Calculated properties

GGA-PBEsol gives orthorhombic Cl2Zn a cell volume V (12 atoms) of 304.2 Å³ and a volume per atom of 25.35 Å³.
GGA-PBEsol predicts that AlN (Fm-3m) has a cell volume V of 66.67 Å³ and a number of formula units Z of 4.